DFT results

r²SCAN+U run on FeSeO₄ (space group Cmcm) finished: elastic stiffness constant C44 = 46.5 GPa, elastic stiffness constant C55 = 45.1 GPa, elastic stiffness constant C66 = 31.9 GPa